DFT results

[PBE+D3(BJ)] TaTiS₂Se₂ (space group P-6m2): unit cell volume = 119.4 Å³, number of atoms in the cell = 6, volume per atom = 19.90 Å³
[LDA] Hf₃NbS₈ (space group P-3m1): unit cell volume (12 atoms) = 237.8 Å³
[PET-OMat-S (machine-learned potential)] Zr₃MoW₂Si₃ (space group Amm2): unit cell volume (18 atoms) = 304.3 Å³
[WC] silver (space group Im-3m): unit cell volume = 33.62 Å³, number of atoms in the cell = 2, volume per atom = 16.81 Å³
[HSE06] BiSbTe (space group Pnma): unit cell volume = 403.4 Å³, number of atoms in the cell = 12, volume per atom = 33.62 Å³
[PBEsol] WZ indium phosphide: unit cell volume (Z = 2) = 101.5 Å³
[PBE] BaMnCuSb₂ (space group I-4m2): unit cell volume = 260.7 Å³, number of formula units Z = 2, volume per atom = 26.07 Å³
[PBE] In₃PAsSb (space group Pm): unit cell volume = 368.5 Å³, number of formula units Z = 2
[r2SCAN+D3(BJ)] C₁₈H₁₂N₂Te₂ (space group C2): unit cell volume = 765.1 Å³, number of atoms in the cell = 68
[r2SCAN] MnFeNi₄ (space group C2/m): unit cell volume (Z = 2) = 135.4 Å³
[SCAN+rVV10] Hf₅ZrO₆ (space group P-6): unit cell volume (12 atoms) = 146.7 Å³, volume per atom = 12.22 Å³
[Stillinger-Weber (force field)] Cd₃SSe₂ (space group P3m1): unit cell volume = 160.2 Å³, number of atoms in the cell = 6
[rev-vdW-DF2] arsenic triselenide (space group R-3m): unit cell volume (hexagonal axes, 15 atoms) = 348.0 Å³, volume per atom = 23.20 Å³
[r2SCAN] ZrCuGe (space group P4/nmm): unit cell volume (Z = 2) = 97.68 Å³
[PBEsol] Cd₃HgS₃Se (space group Cm): unit cell volume (16 atoms) = 411.0 Å³
[PBEsol] InGa7P8 (space group R3m): unit cell volume (hexagonal axes) = 995.5 Å³, number of formula units Z = 3